Calculated properties

Within r²SCAN, monoclinic Ta2Te3 (space group C2/m) is found to have a spin polarisation of the current, negative for the minority spin of 0.00 %, a lowest plasma frequency of any direction of 1.37 eV, a highest plasma frequency in r2SCAN of 2.06 eV, a resistivity times mean free path of 45.1 10⁻¹⁶ Ω m², a resistivity times mean free path, along the best axis of 33.2 10⁻¹⁶ Ω m² and a resistivity times mean free path, along the worst axis of 68.1 10⁻¹⁶ Ω m². monoclinic CsTlMnCl4 (space group P21/m) was studied in r2SCAN+U+rVV10, where its calculated least direct gap equals 4.09 eV and its calculated band gap with spin-orbit coupling equals 3.52 eV. Within r²SCAN, tetragonal Sc4Co3Ga16 (space group P4/mmm) is found to have a mean interband ε2 from 800 to 2500 nm of 37. monoclinic Fe8Co2Ge (space group C2/m) was studied in r²SCAN, where its volume equals 11.8 Å³/atom. Within HSE, tetragonal Sr2Ca2Bi2Se (space group I4/mmm) is found to have a calculated band gap of 0.95 eV. tetragonal Sc5RuPt4 (space group P4/mmm) was studied in r²SCAN, where its states at the Fermi level equals 0.46 per eV per atom. Within r2SCAN+rVV10, orthorhombic RbAs (space group P212121) (remark: without LO-TO splitting) is found to have a highest zone-center phonon frequency of 209 cm-1. monoclinic CaVF5 (space group C2/c) was studied in r2SCAN+U, where its isochoric specific heat at 298 K equals 0.784 J/(g K).